Task: estimate the GGA-PBE result for Ba3In2O6 in I4/mmm.
Answer: unit cell volume (Z = 2) 392.7 Å³

Q: What does r²SCAN give for Ca3Cd2Sr3 in P4/mmm?
A: The unit cell volume is 637.1 Å³ and the number of atoms in the cell is 16.

Q: What does r2SCAN+rVV10 give for OsRuTe4 in P21/c?
A: The unit cell volume is 264.4 Å³ and the number of atoms in the cell is 12.

Task: estimate the PET-OMat-S (machine-learned potential) result for Co3Ti2Si in P-3m1.
Answer: unit cell volume 74.12 Å³, number of atoms in the cell 6 and volume per atom 12.35 Å³

Task: estimate the PET-OMAD-S (machine-learned potential) result for Li3Na3Sb2 in P-6m2.
Answer: unit cell volume 195.1 Å³ and number of formula units Z 1

Task: estimate the HSE12 result for AsRh2Si in Pmc21.
Answer: unit cell volume (8 atoms) 114.8 Å³ and volume per atom 14.35 Å³

Task: estimate the r²SCAN result for V4N3 in I4/mmm.
Answer: unit cell volume 132.6 Å³ and number of atoms in the cell 14

Q: What does r²SCAN give for Mg5S4Te in I4/mmm?
A: The unit cell volume is 390.8 Å³ and the number of atoms in the cell is 20.

Task: estimate the HSE result for O12Ra3SrV2W2 in R-3.
Answer: unit cell volume (hexagonal axes) 1682 Å³ and number of atoms in the cell 120

Task: estimate the rSCAN result for In3Ni2Pd in Cmmm.
Answer: unit cell volume (12 atoms) 217.9 Å³

Q: What does PET-OMat-S (machine-learned potential) give for AlGeMn2 in I4mm?
A: The unit cell volume (Z = 2) is 109.7 Å³.

Q: What does GGA-PBEsol give for SrGaSn3 in I4mm?
A: The unit cell volume (10 atoms) is 279.0 Å³.

Q: What does HSE give for Ba16O40OsTiW6 in Cm?
A: The unit cell volume is 1976 Å³ and the number of formula units Z is 2.

Task: estimate the r²SCAN result for AgO6TaTe in P312.
Answer: unit cell volume (Z = 1) 123.8 Å³ and volume per atom 13.75 Å³

Task: estimate the rev-vdW-DF2 result for Se2Sn in R-3m.
Answer: unit cell volume (hexagonal axes) 242.5 Å³ and number of formula units Z 3

Q: What does MACE-MPA-0 (machine-learned potential) give for As7Ga6In in R3m?
A: The unit cell volume (hexagonal axes) is 1029 Å³ and the number of atoms in the cell is 42.

Task: estimate the r2SCAN0 result for B2 AuY.
Answer: unit cell volume 45.90 Å³ and number of atoms in the cell 2

Task: estimate the r2SCAN+rVV10 result for IrSbScTe5 in C2/m.
Answer: unit cell volume 4597 Å³ and number of formula units Z 20

Task: estimate the r²SCAN result for Ag2Au6Rh in Immm.
Answer: unit cell volume 306.4 Å³ and number of atoms in the cell 18

Task: estimate the GGA-PBE result for CoFeNi in P3m1.
Answer: unit cell volume 33.51 Å³ and number of formula units Z 1

Task: estimate the MACE-MPA-0 (machine-learned potential) result for AuCu2GaSe4 in I-42m.
Answer: unit cell volume 371.7 Å³ and number of atoms in the cell 16

Q: What does GGA-PBEsol give for Mg3CdO4 in Pm?
A: The unit cell volume is 103.2 Å³ and the number of atoms in the cell is 8.

Task: estimate the LDA result for CsIn2Rb3Te4Tl2 in Pm.
Answer: unit cell volume 466.0 Å³ and number of atoms in the cell 12

Task: estimate the r²SCAN result for HfMoN2 in P4/mmm.
Answer: unit cell volume (4 atoms) 43.36 Å³ and volume per atom 10.84 Å³

Q: What does r2SCAN+U give for Cr2NiO8Si2 in P21/c?
A: The unit cell volume is 269.4 Å³ and the number of formula units Z is 2.

Task: estimate the GGA-PBEsol result for CaCdSn in P-62m.
Answer: unit cell volume 228.6 Å³ and number of atoms in the cell 9

Q: What does optB88-vdW give for S4Te2Ti3 in C2/m?
A: The unit cell volume is 417.9 Å³ and the number of atoms in the cell is 18.

Q: What does SevenNet-l3i5 (machine-learned potential) give for OTeU in P4/nmm?
A: The unit cell volume (6 atoms) is 121.4 Å³.

Task: estimate the HSE result for Sc2IrAg in P4/mmm.
Answer: unit cell volume 71.95 Å³, number of formula units Z 1 and volume per atom 17.99 Å³

Q: What does HSE give for MgO2Zn in R-3m?
A: The unit cell volume (hexagonal axes) is 114.1 Å³, the number of atoms in the cell is 12 and the volume per atom is 9.510 Å³.

Q: What does SevenNet-0 (machine-learned potential) give for Al4BInN6 in P3m1?
A: The unit cell volume (Z = 1) is 128.4 Å³.

Task: estimate the r²SCAN result for CdO5Zn4 in I-4m2.
Answer: unit cell volume 252.4 Å³ and number of atoms in the cell 20